DFT results

formula & space group & case & theory & remark & result \\
\hline
hexagonal WNiP & P-62m & - & DFT (r2SCAN) & - & E_form -0.35 eV/atom \\
orthorhombic Ca(VO)2(PO4)2 & Fdd2 & - & r2SCAN+U & - & 3d orbital population per V atom (occupied states) 2.9; V 3d-band center vs. VBM (occupied states) -3.11 eV; 3p orbital population per P atom (occupied states) 1.0; P 3p-band center vs. VBM (occupied states) -6.20 eV; 2p orbital population per O atom (occupied states) 5.0; O 2p-band center vs. VBM (occupied states) -3.79 eV \\
Mg2Ge(110) (Fm-3m) on top of BeAl2O4(010) (Pnma) & - & - & r2SCAN+rVV10 & - & interfacial work of separation 1.16 J/m²; minimum distance across the interface d_min 1.97 Å; interface dipole potential 0.335 eV \\
cubic CuMnCr4Se8 & F-43m & - & DFT (r2SCAN) & - & saturation magnetisation μ_0M_s 0.64 T; degree of spin polarisation at the Fermi energy 100 % \\
tetragonal Mn2Au3Al & P4mm & point defect V_Al[0], periodic cell with 24 atoms & DFT (PBEsol) & - & electronic density of states near the Fermi level (within about 0.4 eV) 0.437 states/eV per atom; spin polarization near the Fermi level -24.91 %; total spin moment m_s of the cell 32.81 μ_B; max. atomic spin moment m_s 4.041 μ_B \\
trigonal BaGe4O9 & P321 & 300 K & DFT (r2SCAN) & - & median velocity of phonons carrying heat along the worst-conducting direction 1.8 km s⁻¹; median lifetime of heat-carrying phonons along the direction of lowest thermal conductivity 15 ps \\
CaCo2SiSn & I4mm & - & MACE-MPA-0 (machine-learned potential) & - & compression modulus 105 GPa \\
defect chalcopyrite ZnGa2S4 & - & - & HSE06+D3 & - & E_form -0.89 eV/atom \\
rhombohedral NiMnF6 & R-3 & 300 K & r2SCAN+U & - & lattice thermal conductivity along the a axis within a single 100 nm grain 5.9 W m-1 K-1; grain-interior phonon thermal conductivity parallel to b at 100 nm grain size 5.9 W m-1 K-1; lattice thermal conductivity κ_L of an individual 100 nm crystallite along the c axis 8.0 W m-1 K-1 \\
(131) orthorhombic CaCuSn3 surface & Cmmm & - & DFT (r2SCAN) & on (131), N next to Ca, H to Ca and Sn & E_a(NH3* dissociation, r2SCAN) 1.82 eV; activation barrier E_a for dissociative adsorption of NH3(g) calculated with the r2SCAN functional 0.90 eV; DFT-r2SCAN energy of side-by-side NH3 dissociation products 0.19 eV; r2SCAN TS energy for NH3 dissociation relative to the gas-phase molecule and clean surface 0.903 eV \\
monoclinic Nb2S & C2/m & - & DFT (r2SCAN) & - & bare Drude plasma energy 2.65 eV; lowest bare plasma energy over all polarisations 2.45 eV; lowest volume plasmon energy E_p 22.18 eV; α_s (opaque sample) 42 %; visible light transmittance of a 10 nm film 22 %; spectral extent of optical hyperbolicity 0.00 eV \\
tetragonal Sb2RuFeO6 & P4/mmm & - & DFT (PBEsol) & - & electronic density of states near the Fermi level (within about 0.2 eV) 0.505 states/eV per atom; spin polarization near the Fermi level -34.97 %; max. atomic spin moment m_s 3.311 μ_B \\
tetragonal HgBeTe2 & I-42d & vanadium-for-mercury substitution & r2SCAN+rVV10 with HSE06 band edges & further charges may be stable & no-phonon line energy for electron trapping by the defect in charge state +1 1.35 eV; Franck-Condon shift d_FC for capture of an electron by a center of charge +1 0.27 eV; avg. phonon energy (e⁻ capture at q = +1) 24 meV; lower bound on the HR factor for electron capture at charge +1 11.5; classical energy barrier to non-radiative electron capture by the defect in charge state +1 1.06 eV; emission peak energy for radiative electron capture in charge state +1 1.08 eV \\
triclinic BiO(NO3) & P-1 & - & optB86b-vdW & - & E_form -0.83 eV/atom \\
orthorhombic CaYGa3 & Cmcm & - & DFT (r2SCAN) & - & λ at the reflectance dip 420 nm; dip reflectance 38 % \\
ZrCuSiAs-type LaMnAsO & P4/nmm & at 300 K & DFT (r2SCAN) & - & median velocity of phonons carrying heat along the worst-conducting direction 1.9 km s⁻¹; median lifetime of heat-carrying phonons along the direction of lowest thermal conductivity 62 ps \\
La2Pt4AuGe3 & P-4m2 & - & DFT (r2SCAN) & - & ρλ product along the least favorable axis 39.6 ×10⁻¹⁶ Ω m² \\
K3Os(SO2)(CN)4·H2O & P-1 & - & r2SCAN+rVV10 & - & second-order elastic constant C45 -1.3 GPa; second-order elastic constant C46 1.2 GPa; second-order elastic constant C56 1.8 GPa \\
triclinic LiCl2 & P-1 & - & hybrid DFT (HSE06) & - & theoretical electronic band gap 4.20 eV \\
wurtzite BeO & P6_3mc & vanadium-for-beryllium substitution, growth conditions most conducive to defect formation & r2SCAN with HSE06 band edges & - & formation energy with the Fermi level at midgap 2.94 eV \\
orthorhombic ZrTi2O & Imma & - & MS0 & - & theoretical electronic band gap 0.00 eV \\
non-crystalline Si2N2O & - & point defect Cu_i, average over defect sites, E_F − E_VBM = 0 eV, fcc Cu reference & DFT (r2SCAN) & the same calculation in HSE06 failed its lab check in oxides; a learned potential made the glass & formation energy in charge state +2 0.74 eV; formation energy in charge state +1 0.52 eV; formation energy in charge state 0 2.86 eV; formation energy in charge state -1 4.95 eV \\
tetragonal FeAlGe & P4/nmm & - & DFT (r2SCAN) & - & atomic volume 14.5 Å³ per atom \\
monoclinic NaMgTiCl6 & C2/c & - & r2SCAN+U & - & magnetic moment at the Ti site 0.84 μ_B \\